Calculated properties

[r2SCAN+rVV10, from the optical spectrum] InSrN (space group P4/nmm), wavelength: 633, thickness: 10: ω_p,intra = 3.84 eV
[optB88-vdW] ordered Cd0.5Zn0.5Se (space group R3m): V/N = 26.8 Å3/atom
[PBE] CuInPI (space group I212121), +3% shear strain between [010] and [001]: mean nearest-neighbour (NN) spacing = 2.457 Å, shortest I–neighbor distance in the first coordination shell = 2.806 Å, maximum first-shell bond length around iodine = 3.070 Å
[r2SCAN+rVV10] CoFeO2(OH)2 (space group P21/c): V/N = 7.4 Å3/atom
[r2SCAN] Pt3V (space group Pm-3m): net magnetization = 0.34 μB/atom [measured: saturation moment per atom 0.0253 μB (Cu3Au type, atomically ordered)]
[PET-OMAD-S (machine-learned potential)] dolomite (MgCaC2O6): K_0 = 93 GPa [measured: bulk modulus 94.9 GPa (dolomite, single crystal, 298 K, adiabatic)]
[r2SCAN] Pd3Ni2CuTe4 (space group Cm), ISPIN = 1: mass per unit volume = 9.03 g/cc, cohesive energy (E_coh) = 3.68 eV atom⁻¹, N(E_F) = 0.52 per eV per atom
[HSE06] InCdPbF7 (space group Cm): net magnetization = 0.00 μB/atom